Calculated properties

r2SCAN+rVV10 gives orthorhombic NiBi₆Sr₅O₁₂Br₆ (Amm2) a unit cell volume (60 atoms) of 1214 Å³.
r²SCAN gives tetragonal Bi₂ZnSr (I4/mmm) a volume of the unit cell of 480.2 Å³ and a number of formula units Z of 4.
GGA-PBEsol gives orthorhombic YInS₂ (Cmme) a cell volume V (16 atoms) of 343.1 Å³.
DFT-LDA gives hexagonal Al₃ZnSc₃Ge₂ (P6̄2m) a unit cell volume of 149.6 Å³, a number of formula units Z of 1 and a volume per atom of 16.62 Å³.
r2SCANh predicts that orthorhombic Re₂O₇ (P2₁2₁2₁) has a unit cell volume (72 atoms) of 1056 Å³ and a volume per atom of 14.67 Å³.
PET-MAD-S 1.6 (machine-learned potential) gives wurtzite BeO (P63mc) a cell volume V of 27.39 Å³ and a number of atoms in the cell of 4.
PET-OMAD-S (machine-learned potential) gives NbTa2 (P-3m1) a cell volume V of 52.94 Å³ and a number of atoms in the cell of 3.
r²SCAN gives hexagonal Zr₄CdN₃ (P6₃/mmc) a unit cell volume of 235.8 Å³ and a number of formula units Z of 2.
HSE predicts that Cu2PdCl4 (Cmce) has a unit cell volume of 570.4 Å³ and a number of formula units Z of 4.
PBE+D3(BJ) predicts that trigonal InB₂As₃ (P3̄m1) has a volume of the unit cell (12 atoms) of 207.5 Å³.
HSE06+D3 gives nitronium nitrate (N₂O₅) a unit-cell volume of 167.9 Å³ and a number of atoms in the cell of 14.
r²SCAN predicts that Ba2Mn2S5 (C2/m) has a conventional cell volume of 438.7 Å³, a number of formula units Z of 2 and a volume per atom of 24.37 Å³.
vdW-DF-C09 predicts that cubic ZnSe has a cell volume V of 185.7 Å³, a number of atoms in the cell of 8 and a volume per atom of 23.21 Å³.
r²SCAN predicts that cubic RuCoMgSb (F4̄3m) has a volume of the conventional unit cell of 236.5 Å³ and a number of formula units Z of 4.
DFT-LDA gives rhombohedral TlRbGe₂Cl₆ (R3) a unit cell volume (hexagonal axes, 30 atoms) of 775.4 Å³ and a volume per atom of 25.85 Å³.
r2SCAN+rVV10 gives monoclinic NpLiNaSe₃ (P2₁/m) a unit cell volume (Z = 2) of 289.3 Å³.
r²SCAN predicts that hexagonal AlScLa₂O₆ (P6̄m2) has a cell volume V (Z = 1) of 176.2 Å³.
DFT-LDA gives orthorhombic InAsO₄ (C222₁) a unit cell volume (Z = 4) of 326.2 Å³.
r²SCAN predicts that Mn7Fe5Ge6 (Amm2) has a cell volume (Z = 2) of 480.2 Å³.
GGA-PBEsol predicts that cubic CuIrScMg (F4̄3m) has a volume of the conventional unit cell of 249.3 Å³ and a number of formula units Z of 4.
HSE gives orthorhombic ScLaSrO₄ (Cmc2₁) a cell volume (Z = 4) of 411.3 Å³ and a volume per atom of 14.69 Å³.
r2SCAN+U gives 4H-MnBaO₃ a cell volume V of 254.8 Å³ and a number of formula units Z of 4.
GGA-PBEsol gives tetragonal GaTlLi₂Se₄ (I4̄2m) a unit cell volume of 397.1 Å³, a number of atoms in the cell of 16 and a volume per atom of 24.82 Å³.
PET-MAD-S 1.6 (machine-learned potential) predicts that MgZn2O3 (I-4m2) has a volume of the conventional unit cell of 141.7 Å³ and a number of atoms in the cell of 12.